Simulation summary

tetragonal SrMgGa (space group P4/nmm, tetragonal)
functional: r²SCAN
atomic volume: 27.7 Å³ per atom

orthorhombic In<sub>4</sub>AlP<sub>4</sub>Bi (space group Imm2, orthorhombic)
functional: r²SCAN
atomic volume: 26.7 Å³ per atom

cubic HfFeRuSn (space group F-43m, cubic)
functional: r²SCAN
atomic volume: 15.8 Å³ per atom

tetragonal Zn<sub>2</sub>VS<sub>4</sub> (space group I-4, tetragonal)
functional: SevenNet-l3i5 (machine-learned potential)
atomic volume: 21.5 Å³ per atom

orthorhombic MnAlSn (space group Pnma, orthorhombic), (001) plane strained biaxially by -1.6%
functional: r²SCAN
atomic volume: 15.1 Å³ per atom

cubic CuV<sub>2</sub>Se<sub>2</sub>S<sub>2</sub> (space group F-43m, cubic)
functional: r²SCAN
atomic volume: 18.3 Å³ per atom

La3SbTe2 (space group C2/c)
functional: r²SCAN+rVV10
atomic volume: 34.1 Å³ per atom

orthorhombic Ca<sub>6</sub>CuZn<sub>5</sub> (space group Cmmm, orthorhombic)
functional: r²SCAN
atomic volume: 24.0 Å³ per atom

orthorhombic Mg<sub>11</sub>Ni<sub>4</sub>Sn<sub>9</sub> (space group Cmmm, orthorhombic)
functional: r²SCAN
atomic volume: 20.3 Å³ per atom

BaSr2Zn3O6 (space group C2), at 4.5 GPa
functional: rigid-ion Morse (force field)
atomic volume: 15.0 Å³ per atom

RuInPb (space group Imma)
functional: r²SCAN
atomic volume: 22.5 Å³ per atom

tetragonal Sc<sub>2</sub>IrAg (space group P4/mmm, tetragonal)
functional: r²SCAN+D3(BJ)+SOC
atomic volume: 17.6 Å³ per atom

hexagonal GaAg<sub>3</sub> (space group P6<sub>3</sub>/mmc, hexagonal)
functional: vdW-DF2
atomic volume: 20.3 Å³ per atom

tetragonal YAg<sub>2</sub>Ga<sub>2</sub> (space group P4/nmm, tetragonal)
functional: r²SCAN
atomic volume: 19.7 Å³ per atom

rhombohedral MgZnTi<sub>2</sub>O<sub>6</sub> (space group R3, rhombohedral)
functional: HSE
atomic volume: 10.2 Å³ per atom

triclinic Li<sub>4</sub>Ge(C<sub>6</sub>H<sub>4</sub>O<sub>2</sub>N)(C<sub>6</sub>H<sub>4</sub>O<sub>3</sub>N)<sub>3</sub>·4H<sub>2</sub>O (space group P1, triclinic)
functional: r²SCAN+D4
atomic volume: 9.8 Å³ per atom